Simulation summary

MoMnP (space group Pnma, #62) by r2SCAN -> unit cell volume 152.8 Å³, number of atoms in the cell 12